Computed values

crystal  symmetry  method  remark  result
Ag3Mg2Ba  No. 123  r2SCAN+rVV10  -  unit cell volume (6 atoms) 131.4 Å³
TiZrLa2O4N2  No. 4  r2SCAN  -  unit cell volume 265.0 Å³; number of formula units Z 2
Zn2SrSb2  No. 164  r2SCAN  -  unit cell volume (5 atoms) 136.5 Å³
TlAgMnSnCl6  R3  MACE-MPA-0 (machine-learned potential)  -  unit cell volume (hexagonal axes, 30 atoms) 832.2 Å³
RbCu3TeSe  P3m1  MACE-MPA-0 (machine-learned potential)  -  unit cell volume (6 atoms) 180.5 Å³; volume per atom 30.09 Å³
Mn4MgSe2Te3  No. 119  SevenNet-0 (machine-learned potential)  -  unit cell volume (Z = 2) 598.3 Å³
NbRuMo6  P4/mmm  PBEsol  -  unit cell volume (8 atoms) 123.0 Å³
ThSi2-type erbium disilicide  -  PET-OMat-S (machine-learned potential)  doubtful: it relaxed to a cell whose proportions differ from the given one's by over 8%  unit cell volume 226.8 Å³; number of formula units Z 4
ZrTiN2Br2  Pmm2  LDA  -  unit cell volume 111.0 Å³; number of formula units Z 1
chalcopyrite-type zinc silicon diphosphide  -  WC  -  unit cell volume (16 atoms) 299.9 Å³
indium(II) selenide (InSe)  No. 139  r2SCAN  -  unit cell volume (8 atoms) 200.3 Å³
Al3CuLa  No. 42  PET-OMat-S (machine-learned potential)  -  unit cell volume 395.1 Å³; number of formula units Z 4; volume per atom 19.75 Å³